DFT results

compound	symmetry	system	experiment	method	remark	result
FrK5Br6	C2/m	-	-	HSE06 hybrid DFT	-	calculated energy gap 5.43 eV
Cs2MnW3O12	R-3m	-	-	r2SCAN+U	-	saturation magnetisation μ_0M_s 0.13 T
RuGa2	Fddd	-	-	r2SCAN meta-GGA	-	elastic stiffness C11 322 GPa; elastic stiffness C12 82.5 GPa; elastic stiffness C13 131 GPa; elastic stiffness C22 281 GPa; elastic stiffness C23 113 GPa; elastic stiffness C33 387 GPa
BiOS	P1̄, No. 2	-	-	r2SCAN+rVV10	-	density ρ 7.19 g/cm3; decomposition energy (negative if stable) 52 meV/atom; cohesive energy per atom 3.78 eV per atom
Pd(001) coating on NaF(001)	-	-	-	r2SCAN+rVV10	-	interfacial distance 2.65 Å
MnₓSc₁₋ₓNi (x = 0.5)	Pm3̄m, No. 221	random alloy	-	r2SCAN meta-GGA	-	site-averaged size of the atomic-sphere spin moment on manganese 3.80 μB; site-averaged size of the atomic-sphere spin moment on scandium 0.08 μB; site-averaged size of the atomic-sphere spin moment on nickel 0.59 μB
orthorhombic perovskite KNbO₃	-	-	refractive index = 2.33 (at 633 nm)	HSE06+BSE	-	electron–hole binding energy of the lowest direct excitonic state 0.472 eV; optical gap (lowest bright exciton) 4.040 eV; index of refraction at 589 nm (excitons included) 2.309
TaRu(101) [P4/mmm]/YAg(110) [Pm3̄m] interface	-	-	-	r2SCAN+rVV10	-	ideal work of separation (W_sep) 3.12 J m⁻²; minimum distance across the interface d_min 2.88 Å; ΔΦ (TaRu relative to YAg) 1.23 eV
Sc2ZnGa2	P4/mbm	-	-	r2SCAN meta-GGA	-	average partial charge on scandium by Bader partitioning 1.47 e; average partial charge on zinc by Bader partitioning -0.58 e; average partial charge on gallium by Bader partitioning -1.18 e
1L-SnO on a TiC(100) electrode	-	-	-	r2SCAN+rVV10	-	unrelaxed work of separation W_sep 0.745 J m⁻²; interlayer distance 2.64 Å; WF of the contact 4.52 eV; vacuum level change (sheet-covered minus bare surface) -1.11 eV
Tl2CeP2S7	P21/c	-	-	RPBE	it relaxed far from the starting structure	ΔHf -0.75 eV per atom
intermetallic YPdPtAl	P6̄m2, No. 187	-	-	r2SCAN meta-GGA	-	principal EFG component Vzz at the Pd site -2.48 ×10²¹ V/m²; EFG asymmetry (Pd) 0.00; magnitude of the Pd quadrupole coupling constant 39.7 MHz; max. NQR freq. (Pd) 11.9 MHz; principal EFG component Vzz at the Al site 3.38 ×10²¹ V/m²; EFG asymmetry (Al) 0.00
Cd₂P₂O₇ (010) surface	P1̄, No. 2	a half layer of O termination above O	-	r2SCAN meta-GGA	-	perpendicular relaxation of the outermost oxygen atoms away from the slab's central plane -0.07 Å
AgVN₂ (silver vanadium nitride)	I4̄2d, No. 122	-	-	HSE06 hybrid DFT	-	calculated energy gap 1.35 eV
HfVMn4	F-43m	Y substituting for Hf, 1 in 4	-	DFT (PBEsol)	-	density of electronic states g(E) within roughly 0.4 eV on either side of the Fermi level 1.416 states/eV per atom; near-EF spin polarization 9.72 %; total spin magnetic moment of the cell 8.706 μB; largest local magnetic moment (spin contribution) 0.630 μB
Er₂Mn₂O₇ pyrochlore	-	temp. 600 K	-	r2SCAN+U	-	κ_lat 2.6 W/(m·K); isotopically pure lattice thermal conductivity 2.6 W/(m·K); lattice thermal conductivity κL for 100 nm grains 2.1 W/(m·K); lattice thermal diffusivity 0.74 mm²/s; constant-volume volumetric heat capacity ρc_v 3.52 MJ/(m³ K); heat-capacity-weighted mean anharmonic linewidth relative to frequency (%) 5.3